Calculated properties

* Cd4OS3 (I-42m): r2SCAN+rVV10 V/N 22.4 Å3/atom
* Sc5HfZn6 (Cmmm): r²SCAN Drude plasma energy ħΩ_p 3.79 eV, v_F,rms 3.88 ×10⁵ m/s, bulk resistivity × electron mean free path 14.5 ×10⁻¹⁶ Ω m², plasma frequency along the direction where it is lowest 3.64 eV, maximum plasma energy ħω_p 3.99 eV, product of resistivity and electron mean free path along the most favourable axis 12.9 ×10⁻¹⁶ Ω m²
* TiPtZnIn (F-43m): HSE06 calculated VBM–CBM gap 0.00 eV
* Co2AlB2 (P4/mbm): r²SCAN ε′(633 nm) -0.03, imaginary dielectric function ε_2(633 nm) 9.9
* PtMgLu2O6 (P2_1/c, no. 14): TASK calculated TASK lowest direct band gap minus fundamental band gap 0.01 eV
* MoVScO7 (Pnma, no. 62): r2SCAN+rVV10 V/N 16.1 Å3/atom
* BaPtZn4 (Pmma): r²SCAN Ba 5d contribution to N(E_F) in states per eV per Ba atom 0.85, Pt 5d contribution to N(E_F) in states per eV per Pt atom 0.20, Zn 3d contribution to N(E_F) in states per eV per Zn atom 0.008
* UHO (F-43m, no. 216): r²SCAN U 6d contribution to N(E_F) in states per eV per U atom 0.14, U 5f contribution to N(E_F) in states per eV per U atom 1.25, O 2p contribution to N(E_F) in states per eV per O atom 0.045, H 1s contribution to N(E_F) in states per eV per H atom 0.007
* NiAs-type ScTe, +3% axial strain in the [11-20] direction: TM calculated VBM–CBM gap 0.00 eV
* BiGa2BO6 (C2/c): r²SCAN average electron effective mass 1.90 m_0
* RhRuNi2 (I-4m2, no. 119): r²SCAN shortest Ni–Rh bond length 2.54 Å, shortest Ni–Ru bond length 2.54 Å
* SbSe (Imm2): HSE06 with spin–orbit coupling n_i(300 K) 4.2e+18 cm^-3, n_i(600 K) 1.8e+19 cm^-3, n_i(900 K) 4.1e+19 cm^-3